DFT results

Ca12P5N2 (C2/m, no. 12) by r2SCAN+rVV10 -> average volume of calcium atoms by Bader partitioning 17.1 Å3, average volume of phosphorus atoms by Bader partitioning 47.5 Å3, average volume of nitrogen atoms by Bader partitioning 22.5 Å3
HfNiIr (Cmcm, no. 63) by r²SCAN -> distance between the nearest hafnium and nickel atoms 2.59 angstrom, distance between the nearest nickel and iridium atoms 2.70 angstrom
CoGaAsO (P4/nmm) by r²SCAN -> magnitude of C_Q(Ga) 7.33 MHz, maximum gallium nuclear quadrupole resonance (NQR) frequency 3.66 MHz, arsenic electric field gradient (V_zz) -5.30 ×10²¹ V/m², η of the EFG at As 0.00, magnitude of C_Q(As) 39.9 MHz, maximum arsenic nuclear quadrupole resonance (NQR) frequency 19.9 MHz
Cd3ZnS3Te (P1, no. 1), Sb_Cd defect (site 2 of 6), 1 out of 12 by r²SCAN -> substitutional energy 2.5 eV
RbLiHgS2 (I-4m2, no. 119) by HSE -> theoretical smallest valence-to-conduction band separation at the same k-point 2.08 eV, bandgap calculated with spin–orbit coupling (SOC) 2.07 eV, theoretical minimum direct band gap with spin-orbit coupling 2.07 eV
BaMnPF (P4/nmm, no. 129), evaluated at temperature T = 300 K by r²SCAN -> phonon thermal conductivity in the a direction inside one 100 nm grain 5.4 W m-1 K-1, phonon thermal conductivity in the b direction inside one 100 nm grain 5.4 W m-1 K-1, c-axis κ_ph within one 100 nm crystallite 2.2 W m-1 K-1
Ag2Cu3F8 (C2/m, no. 12) by r²SCAN -> elastic constant C44 4.3 GPa, elastic constant C55 10.6 GPa, elastic constant C66 5.4 GPa, elastic constant C15 -13.5 GPa, elastic constant C25 -6.2 GPa, elastic constant C35 -7.7 GPa
Ni3GaB (P6_3/mmc, no. 194) by r²SCAN -> imaginary part of the interband dielectric function at 0.5 eV 45, imaginary part of the interband dielectric function at 0.75 eV 38, imaginary part of the interband dielectric function at 1 eV 43, imaginary part of the interband dielectric function at 1.25 eV 34, imaginary part of the interband dielectric function at 1.5 eV 18, imaginary part of the interband dielectric function at 2 eV 11
Ba3Sr7Ga4 (C2/m) by r²SCAN -> elastic constant C11 29.5 GPa, elastic constant C12 15.1 GPa, elastic constant C13 13.4 GPa, elastic constant C22 32.7 GPa, elastic constant C23 13.7 GPa, elastic constant C33 24.4 GPa
LiCaBr3Cl2 (Ima2, no. 46) by HSEsol -> theoretical smallest valence-to-conduction band separation at the same k-point 2.77 eV, bandgap calculated with spin–orbit coupling (SOC) 2.73 eV, ρ_calc 3.02 g/cm³, signed distance to the hull of all other phases (positive above) 57 meV atom⁻¹
Ti2WGe6 (C222, no. 21) by r²SCAN -> DOS at E_F with SOC 0.27 per eV per atom
BaNb(BO3)2 (R-3) by r²SCAN -> theoretical smallest valence-to-conduction band separation at the same k-point 0.57 eV
cristobalite-like GeSe2 (I-42d, no. 122), As_Ge defect by r2SCAN+rVV10 with HSE06 band edges -> transition level ε(+/0) measured from the VBM 1.01 eV, transition level ε(+/0) measured down from the CBM 1.36 eV, transition level ε(0/−) measured from the VBM 1.12 eV, transition level ε(0/−) measured down from the CBM 1.25 eV
YPSe2S2 (P-1) by r2SCAN+rVV10 -> ∂E_g/∂p -64.7 meV/GPa, theoretical derivative of the band gap with respect to ln V 1.35 eV, theoretical a_V (lowest direct gap) 1.11 eV, incompressibility K 20.9 GPa
TiW3 (P4/mmm) by r²SCAN -> mean on-site interatomic force constant (IFC) for Ti 205 N/m, mean on-site interatomic force constant (IFC) for W 254 N/m
a-AlPSiBOx (Al:P:Si:B = 68:14:11:7) by r2SCAN+rVV10 (remark: a learned potential made the glass) -> harmonic phonon specific heat at 100 K 0.248 J g⁻¹ K⁻¹, harmonic phonon specific heat at 150 K 0.412 J g⁻¹ K⁻¹, harmonic phonon specific heat at 200 K 0.555 J g⁻¹ K⁻¹, harmonic phonon specific heat at 250 K 0.674 J g⁻¹ K⁻¹, harmonic phonon specific heat at room temperature 0.771 J g⁻¹ K⁻¹, harmonic phonon specific heat at 400 K 0.913 J g⁻¹ K⁻¹